First-principles data

When Co2NiPt (space group Pmma, no. 51) is calculated with r2SCAN + spin-orbit coupling, the MCA constant is 1.67 MJ/m³, the MCA energy is 0.17 meV per magnetic atom, the μ₀H_a is 3.5 T, the dimensionless magnetic hardness (κ) is 1.20, the theoretical limit of the magnetic energy product (BH)_max is 290 kJ/m³ and the spin magnetisation is 1.21 T.
We ran r2SCAN + spin-orbit coupling on Ta4FeZn (space group P4/mcc, no. 124) and found that its MCA constant is -7.89 MJ/m³ and its MCA energy is -4.8 meV per magnetic atom.
When CoNi2 (space group P21/m) is calculated with r2SCAN + spin-orbit coupling, the MCA constant is 0.39 MJ/m³, the MCA energy is 0.026 meV per magnetic atom, the μ₀H_a is 0.81 T, the dimensionless magnetic hardness (κ) is 0.58, the theoretical limit of the magnetic energy product (BH)_max is 291 kJ/m³ and the spin magnetisation is 1.21 T.
When TiNbMoCo (space group F-43m, no. 216) is calculated with r2SCAN + spin-orbit coupling, the MCA constant is -0.26 MJ/m³.
When Mn2FePt5 (space group Cmmm, no. 65) is calculated with r2SCAN + spin-orbit coupling, the MCA constant is 6.96 MJ/m³, the MCA energy is 1.7 meV per magnetic atom, the μ₀H_a is 39 T, the dimensionless magnetic hardness (κ) is 6.54, the theoretical limit of the magnetic energy product (BH)_max is 41 kJ/m³ and the spin magnetisation is 0.45 T.
When MnSnSb (space group Fddd, no. 70) is calculated with r2SCAN + spin-orbit coupling, the MCA constant is 0.83 MJ/m³, the MCA energy is 0.33 meV per magnetic atom, the μ₀H_a is 3.6 T, the dimensionless magnetic hardness (κ) is 1.75, the theoretical limit of the magnetic energy product (BH)_max is 68 kJ/m³ and the spin magnetisation is 0.58 T.
When CeCo12B6 (space group R-3m, no. 166) is calculated with r2SCAN + spin-orbit coupling, the MCA constant is -1.01 MJ/m³, the MCA energy is -0.17 meV per magnetic atom and the spin magnetisation is 0.55 T. In experiments on CeCo12B6 (R-3m), the saturation moment per atom is 0.237 μB (SrNi12B6 type, 77 K).
We ran r2SCAN + spin-orbit coupling on FeIrCl6 (space group P-31c, no. 163) and found that its MCA constant is -0.93 MJ/m³ and its MCA energy is -1.0 meV per magnetic atom.
When FeCo2Ge2 (space group Pmma, no. 51) is calculated with r2SCAN + spin-orbit coupling, the MCA constant is 0.21 MJ/m³, the MCA energy is 0.042 meV per magnetic atom, the μ₀H_a is 0.79 T, the dimensionless magnetic hardness (κ) is 0.76, the theoretical limit of the magnetic energy product (BH)_max is 91 kJ/m³ and the spin magnetisation is 0.68 T.
We ran r2SCAN + spin-orbit coupling on CrVO4 (space group P21) and found that its MCA constant is 0.055 MJ/m³, its MCA energy is 0.021 meV per magnetic atom and its spin magnetisation is 0.59 T.
We ran r2SCAN + spin-orbit coupling on AgAuV2S4 (space group P-3m1, no. 164) and found that its MCA constant is 0.029 MJ/m³ and its MCA energy is 0.013 meV per magnetic atom.
We ran r2SCAN + spin-orbit coupling on La12Co6Pd (space group Im-3, no. 204) and found that its MCA constant is 0.074 MJ/m³.
We ran r2SCAN + spin-orbit coupling on KNaAgF6 (space group C2, no. 5) and found that its MCA constant is 0.19 MJ/m³, its MCA energy is 0.19 meV per magnetic atom and its spin magnetisation is 0.08 T.
When MnInTaO6 (space group P4_2nm, no. 102) is calculated with r2SCAN + spin-orbit coupling, the MCA constant is -0.12 MJ/m³ and the MCA energy is -0.076 meV per magnetic atom.
When Sc3CoPt2 (space group Cmmm, no. 65) is calculated with r2SCAN + spin-orbit coupling, the MCA constant is 1.34 MJ/m³, the MCA energy is 0.86 meV per magnetic atom and the spin magnetisation is 0.12 T.
We ran r2SCAN + spin-orbit coupling on CoNi2Pt6 (space group P-1, no. 2) and found that its MCA constant is 1.27 MJ/m³, its μ₀H_a is 5.6 T, its dimensionless magnetic hardness (κ) is 2.21, its theoretical limit of the magnetic energy product (BH)_max is 65 kJ/m³ and its spin magnetisation is 0.57 T.
We ran r2SCAN + spin-orbit coupling on CeCo9Ga4 (space group I4/mcm, no. 140) and found that its MCA constant is 1.85 MJ/m³, its MCA energy is 0.22 meV per magnetic atom, its μ₀H_a is 5.7 T, its dimensionless magnetic hardness (κ) is 1.88, its theoretical limit of the magnetic energy product (BH)_max is 131 kJ/m³ and its spin magnetisation is 0.81 T.
We ran r2SCAN + spin-orbit coupling on AgFeP2O7 (space group P2_1/c, no. 14) and found that its MCA constant is 0.047 MJ/m³.
When FePd3Pt2 (space group Cmmm, no. 65) is calculated with r2SCAN + spin-orbit coupling, the MCA constant is 1.01 MJ/m³, the MCA energy is 0.56 meV per magnetic atom, the μ₀H_a is 3.8 T, the dimensionless magnetic hardness (κ) is 1.70, the theoretical limit of the magnetic energy product (BH)_max is 88 kJ/m³ and the spin magnetisation is 0.66 T.
We ran r2SCAN + spin-orbit coupling on CrFe2Pt (space group I4/mmm, no. 139) and found that its MCA constant is 4.59 MJ/m³, its MCA energy is 0.51 meV per magnetic atom, its μ₀H_a is 21 T, its dimensionless magnetic hardness (κ) is 4.40, its theoretical limit of the magnetic energy product (BH)_max is 59 kJ/m³ and its spin magnetisation is 0.55 T.
We ran r2SCAN + spin-orbit coupling on TlBe2CrF8 (space group R-3) and found that its MCA constant is -0.028 MJ/m³, its MCA energy is -0.028 meV per magnetic atom and its spin magnetisation is 0.22 T.
When Cr2P (space group P-62m) is calculated with r2SCAN + spin-orbit coupling, the MCA constant is 0.44 MJ/m³, the MCA energy is 0.054 meV per magnetic atom, the μ₀H_a is 4.0 T, the dimensionless magnetic hardness (κ) is 2.67, the theoretical limit of the magnetic energy product (BH)_max is 15 kJ/m³ and the spin magnetisation is 0.28 T.